Computed values

Calculations on the point defect F_S in scandium oxysulfide (space group P6_3/mmc) (at the chemical potential limit most favorable to the defect) with r²SCAN with HSE06 band edges (remark: further charges may be stable) yield a formation energy with Fermi level at valence band top (charge +1) of -1.53 eV. Calculations on Sr6CaY2Cu6Ga3O21 (space group Cc) with r²SCAN yield an electrons per atom (filled shells, Ga 4p) of 0.8, a band centre from the Fermi level (filled shells, Ga 4p) of -3.42 eV, an electrons per atom (filled shells, O 2p) of 5.1 and a band centre from the Fermi level (filled shells, O 2p) of -2.79 eV. Calculations on HgCdTe2(001) [P-4m2] [zincblende (100)] contacted by Ti3InN(100) [Pm-3m] with r²SCAN+rVV10 with HSE06 band edges (remark: this method failed a lab check: a barrier's change between two metals on one substrate) yield an electron barrier of -0.31 eV and a hole barrier of 0.74 eV. Calculations on RbCaMnCl5 (space group C2/c) with r²SCAN+U+rVV10 yield an electron density of states mass of 0.45 m_e, an effective density of conduction states at 300 K of 7.6e+18 per cm³, a distance to the next conduction band of its spin of 1.07 eV, a distance to the conduction bottom of the other spin of 0.11 eV, a hole mass of 2.7 m_e and a hole density of states mass of 1.6 m_e. Calculations on NiCu3 (space group Cmmm) with r²SCAN yield a reflectance (450 nm) of 61 %, a reflectance (550 nm) of 65 %, a reflectance (633 nm) of 69 % and a reflectance (650 nm) of 69 %. With r²SCAN+rVV10, we obtain for C12H15N3O (space group P-1) an elastic constant (C11) of 20.3 GPa, an elastic constant (C12) of 5.9 GPa, an elastic constant (C13) of 7.4 GPa, an elastic constant (C22) of 22.5 GPa, an elastic constant (C23) of 11.3 GPa and an elastic constant (C33) of 18.7 GPa. With GGA-PBEsol, we obtain for RbKS5 (space group Cm) (same cell size and shape as RbKSe5) a computed band gap of 1.2 eV. Calculations on Sr2MnSi2O7 melilite with HSE yield a computed band gap of 4.3 eV. With r²SCAN+rVV10, we obtain for Ca5BiP2 (space group I4/mcm) a mean Bader basin volume (Ca) of 15.8 Å³, a mean Bader basin volume (Bi) of 58.0 Å³ and a mean Bader basin volume (P) of 36.3 Å³. Calculations on K3BrF6 (space group P2_1/c) with r²SCAN yield a mean electron mass of 34.00 m_e. With r²SCAN+U, we obtain for the (10-14) surface of GaMoF6 (space group R-3) (ending in F over F and GaMoF2) a filled surface states above valence top of 0.74 eV, an empty surface states below conduction bottom of 0.53 eV and a tensile surface stress averaged over directions of 0.3 N/m. Calculations on K2MgMnF6 (space group Fm-3m) with r²SCAN+U yield a net moment of 0.0 μB/atom. With r²SCAN+rVV10, we obtain for Rb6Br5 (space group C2/m) a magnetisation of 0.024 T and a spin polarisation at Fermi level of 39 %. With PBE0, we obtain for FeBiTe (space group P21/c) (remark: doubtful: the cells may differ in a second way, such as a distortion that only some of them made, so their differences needn't come from the stated change) a computed smallest direct gap of 1.596 eV. Calculations on the point defect Sn_Te in alpha-tellurium dioxide (space group P4_12_12) (at the chemical potential limit most favorable to the defect) with r²SCAN with HSE06 band edges (remark: further charges may be stable) yield a formation energy with Fermi level at valence band top (charge 0) of 2.20 eV, a formation energy with Fermi level at valence band top (charge -1) of 4.51 eV and a formation energy with Fermi level at valence band top (charge -2) of 6.88 eV. With r²SCAN+rVV10, we obtain for Cs5AsP4Se12 (space group P4_2/m) an energy above hull of 0.0 meV/atom, a cohesive energy of 3.20 eV/atom and a density of 4.16 g/cm³. Calculations on BaGdFe2O5 (space group Pmma) with r²SCAN+U yield a mean on site force constant (Ba) of 91 N/m, a mean on site force constant (Gd) of 167 N/m, a mean on site force constant (Fe) of 243 N/m and a mean on site force constant (O) of 153 N/m. With HSE, we obtain for germanium disulfide (space group I-42d) a lowest optical phonon at the zone centre (negative if imaginary) of 97.54 cm⁻¹. Calculations on Ca2AuZn3Ge4 (space group P-4m2) with r²SCAN yield a reflectance (450 nm) of 54 %, a reflectance (550 nm) of 48 %, a reflectance (633 nm) of 52 % and a reflectance (650 nm) of 52 %. Calculations on Cs2HgTe2 (space group I4/mmm) with HSE yield a computed least direct gap of 2.47 eV, a computed band gap with spin-orbit coupling of 2.11 eV and a computed least direct gap with spin-orbit coupling of 2.20 eV. Calculations on NiSn(PO4)2 (space group P2_1/m) with r²SCAN+U yield a mean on site force constant (Ni) of 184 N/m, a mean on site force constant (Sn) of 429 N/m, a mean on site force constant (P) of 1000 N/m and a mean on site force constant (O) of 356 N/m. With r²SCAN+D3(BJ)-ATM, we obtain for Ga2SeSTe (space group Cc) a mean electron mass of 0.41 m_e. Calculations on LaPt4Zn2Al (space group R-3m) with r²SCAN yield a nearest neighbours (Pt–Al) of 2.48 Å, a nearest neighbours (Pt–Zn) of 2.54 Å and a nearest neighbours (La–Pt) of 3.12 Å. With r²SCAN+rVV10, we obtain for CoN2Se2 (space group C2/m) (remark: has imaginary modes; without LO-TO splitting) a top optical phonon of 2398 cm-1. With r²SCAN, we obtain for TaNb2W3 (space group P4/mmm) an interband ε2 (0.5 eV) of 33, an interband ε2 (0.75 eV) of 25, an interband ε2 (1 eV) of 24, an interband ε2 (1.25 eV) of 22, an interband ε2 (1.5 eV) of 24 and an interband ε2 (2 eV) of 16. Calculations on the (001) facet of phospham (space group P2_12_12_1) (outermost layer H, subsurface N and P) with r²SCAN yield an outer atoms move out from slab middle (H) of 0.60 Å. Calculations on vacancy-ordered double perovskite rubidium hexabromostannate (space group Fm-3m) with r²SCAN yield a computed band gap of 1.7 eV. Calculations on a-Si–Ca–P–B–O (19.1 at.% Si, 10.6 at.% Ca, 4 at.% P, 2.9 at.% B and 63.3 at.% O) with r²SCAN+rVV10 (remark: a learned potential made the glass; this method failed its lab check; its conductivities tend to be low) yield a Allen-Feldman thermal conductivity (600 K) of 0.870 W/(m K). With r²SCAN shifted to the HSE06 gap, we obtain for Na3NpHf2N6 (space group C2/m) a computed onset above band gap of 0.14 eV, an onset of direct absorption at 10 per μm of 2.66 eV, a direct absorption at 589 nm of 0.79 per μm and an efficiency of an ideal solar cell 0.5 μm thick by direct absorption of 16.6 %. Calculations on LuPt2B (space group P6_222) with r²SCAN yield a unscreened plasma energy of free electrons of 1.66 eV, a least unscreened plasma energy over polarisations of 1.40 eV, a lowest plasmon of 14.81 eV, a sunlight absorbed by an opaque piece of 47 %, a daylight through a 10 nm film of 24 % and a width of hyperbolic range of 0.00 eV. Calculations on Zr6PdIn (space group Pm-3) with r²SCAN yield an energy of formation of -0.3 eV/atom. With r²SCAN+U, we obtain for FePtPaO6 (space group P-31c) a hole mass (in the ab plane) of 5.2 m_e and a hole mass (along c) of 2.3 m_e.